Simulation summary

The (001) face of Al2Ca3O6 in I4/mmm, tetragonal was studied in the study of adsorption in HSE06 (starting from r²SCAN's structures), where its adsorption energy of F by HSE06 equals 1.61 eV.